compound; symmetry; theory; result
Y₈C₅; C2/m; r2SCAN; "modulus of elasticity in shear 35.9 GPa; Young's modulus (Y) 93.4 GPa; Poisson's ratio 0.30; calculated density 4.71 g/cm^3; bulk modulus 77.7 GPa; A^U 1.6"
SnSiAs2; R3m; r2SCAN+rVV10; "modulus of elasticity in shear 22 GPa; Young's modulus (Y) 55 GPa"
DyOsB₄; Pbam; r2SCAN; "modulus of elasticity in shear 196 GPa; Young's modulus (Y) 466 GPa; Poisson's ratio 0.19; calculated density 10.8 g/cm^3; bulk modulus 248 GPa; A^U 0.05"
GaMo₂O₆; Pc; r2SCAN+U; "modulus of elasticity in shear 106 GPa; Young's modulus (Y) 277 GPa"
Sc₂NiPt₃; Cmmm; r2SCAN; "modulus of elasticity in shear 77.4 GPa; Young's modulus (Y) 203 GPa; Poisson's ratio 0.31; calculated density 13.1 g/cm^3; bulk modulus 179 GPa; A^U 0.28"
C₁₈H₃₂CuN₂O₈P₂; P1̄; r2SCAN+rVV10; "modulus of elasticity in shear 9.9 GPa; Young's modulus (Y) 25.8 GPa; Poisson's ratio 0.30; calculated density 1.61 g/cm^3; bulk modulus 15.6 GPa; A^U 4.7"
Ni₂ZnP; Pnma; r2SCAN; "modulus of elasticity in shear 63.0 GPa; Young's modulus (Y) 167 GPa; Poisson's ratio 0.33; calculated density 7.44 g/cm^3; bulk modulus 158 GPa; A^U 1.1"
CaInVF₆; P312; r2SCAN+U; "modulus of elasticity in shear 9.2 GPa; Young's modulus (Y) 25.2 GPa; Poisson's ratio 0.37; calculated density 3.33 g/cm^3; bulk modulus 26.8 GPa; A^U 1.4"